{"formula": "MgCd₂S₂Se", "sg": "P3m1, trigonal", "xc": "r2SCAN+D3(BJ)-ATM", "cell volume V (Z = 2) [Å³]": 303.7, "volume per atom [Å³]": 25.31}
{"formula": "Cd₂SeTe", "sg": "P3m1, trigonal", "xc": "DFT-PBE", "cell volume V [Å³]": 130.7, "number of formula units Z": 1}
{"formula": "BeAl₂TiO₆", "sg": "P1̄, triclinic", "xc": "DFT-r2SCAN", "unit cell volume [Å³]": 176.4, "number of atoms in the cell": 20}
{"formula": "Li₃La₃Pd₂PtSi₃", "sg": "Imm2, orthorhombic", "xc": "DFT-PBEsol", "conventional cell volume [Å³]": 438.7, "number of formula units Z": 2}